compound & space group & method & mean atoms-in-molecules (AIM) charge on Ni [e] & mean atoms-in-molecules (AIM) charge on In [e] & mean atoms-in-molecules (AIM) charge on S [e] \\
\hline
Ni3In2S2 & R-3m & r²SCAN & 0.04 & 0.69 & -0.76 \\